Computed values

Ca5CdO6 in C2/m
functional: r²SCAN
mean Ca Bader volume: 11.5 Å³
mean Cd Bader volume: 15.3 Å³
mean O Bader volume: 15.1 Å³

YAuGa2 in Cmcm
functional: r²SCAN
mean Y Bader volume: 15.6 Å³
mean Au Bader volume: 25.0 Å³
mean Ga Bader volume: 17.8 Å³

Bi2ScAlO6 in P21/c
functional: r²SCAN
mean Bi Bader volume: 16.6 Å³
mean Sc Bader volume: 8.0 Å³
mean Al Bader volume: 3.3 Å³
mean O Bader volume: 12.5 Å³

Sr2YbNbO6 in P21/c
functional: r²SCAN
mean Sr Bader volume: 16.4 Å³
mean Yb Bader volume: 11.8 Å³
mean Nb Bader volume: 8.8 Å³
mean O Bader volume: 14.1 Å³

KB₆ in No. 221
functional: r²SCAN
mean K Bader volume: 16.2 Å³
mean B Bader volume: 9.7 Å³

Mg₂Ni₃Sn in No. 194
functional: r²SCAN
mean Mg Bader volume: 6.0 Å³
mean Ni Bader volume: 18.2 Å³
mean Sn Bader volume: 22.6 Å³

Li₂PaPuCl₈ in No. 2
functional: r2SCAN+U
mean Li Bader volume: 3.7 Å³
mean Pa Bader volume: 20.8 Å³
mean Pu Bader volume: 23.1 Å³
mean Cl Bader volume: 36.1 Å³

TlGaSiO4 in P63
functional: r²SCAN
mean Tl Bader volume: 28.8 Å³
mean Ga Bader volume: 8.6 Å³
mean Si Bader volume: 2.8 Å³
mean O Bader volume: 16.5 Å³

CuPd₂F₆ in No. 136
functional: r2SCAN+U
mean Cu Bader volume: 9.1 Å³
mean Pd Bader volume: 14.7 Å³
mean F Bader volume: 13.1 Å³

CsCuHgCl₄ in No. 11
functional: r2SCAN+rVV10
mean Cs Bader volume: 36.8 Å³
mean Cu Bader volume: 11.9 Å³
mean Hg Bader volume: 21.8 Å³
mean Cl Bader volume: 28.7 Å³

Mg2NbPt3Sb3 in Cc
functional: r²SCAN
mean Mg Bader volume: 6.0 Å³
mean Nb Bader volume: 15.1 Å³
mean Pt Bader volume: 27.2 Å³
mean Sb Bader volume: 25.8 Å³

V₃Cr₂Ru₃ in No. 71
functional: r²SCAN
mean V Bader volume: 9.6 Å³
mean Cr Bader volume: 12.2 Å³
mean Ru Bader volume: 17.7 Å³